[r²SCAN] Ni6CuZn5 in Immm: ε2 at 0.5 eV excluding the intraband (Drude) term = 24, ε2 at 0.75 eV excluding the intraband (Drude) term = 26, ε2 at 1 eV excluding the intraband (Drude) term = 28, ε2 at 1.25 eV excluding the intraband (Drude) term = 25, ε2 at 1.5 eV excluding the intraband (Drude) term = 22, ε2 at 2 eV excluding the intraband (Drude) term = 14
[r²SCAN+SOC] MgCdZn2S4 in I-42m, tetragonal, CB electrons: absolute Seebeck coefficient S(T = 900 K) at doping level N = 1e+18 cm⁻³ = -444 μV K⁻¹, absolute Seebeck coefficient S(T = 900 K) at doping level N = 1e+19 cm⁻³ = -251 μV K⁻¹, absolute Seebeck coefficient S(T = 900 K) at doping level N = 1e+20 cm⁻³ = -95 μV K⁻¹
[MACE-MPA-0 (machine-learned potential)] NbW3Al4 in Pm, monoclinic: minimum optical phonon frequency ω_min at the Γ point (imaginary modes negative) = 65.36 cm-1
[GGA-PBEsol] YRe2Ga2C in P4/mmm, tetragonal, at the lattice parameters of YMn2Ga2C: minimum optical phonon frequency ω_min at the Γ point (imaginary modes negative) = -191.8 cm-1